orthorhombic MoV5 in Cmmm, No. 65 / r²SCAN / volume 13.6 Å³ per atom
monoclinic LuPb5KO12 in C2/m, No. 12 / r2SCAN+rVV10 / volume 16.1 Å³ per atom
Fe2As3S in Pm / r²SCAN / volume 15.0 Å³ per atom
monoclinic Pd2Co3Fe2 in C2/m, No. 12 / PBEsol / volume 12.0 Å³ per atom
orthorhombic Ni3CuRh2 in Cmmm, No. 65 / r²SCAN / volume 12.0 Å³ per atom
rhombohedral Ta3Ti3N7 in R3, No. 146 / PBEsol / volume 10.4 Å³ per atom
rhombohedral AlIn3PAs3 in R3m, No. 160, uniaxially strained by -1.5% along [1-100] / r2SCAN+D4 / volume 25.9 Å³ per atom
tetragonal SnGa2MgN4 in I-42m, No. 121 / r2SCAN+D3(BJ)-ATM / volume 12.5 Å³ per atom
monoclinic TiCs2F2Br4 in C2/m, No. 12 / LDA / volume 28.3 Å³ per atom
ZrRh4Ga3 in R-3m, -2% biaxial strain in the (0001) plane / PBEsol / volume 14.1 Å³ per atom
tetragonal La5P4F in I4, No. 79 / r2SCAN+rVV10 / volume 26.2 Å³ per atom
cubic Bi12Pd4Ca in Im-3, No. 204 / r2SCAN+rVV10 / volume 28.4 Å³ per atom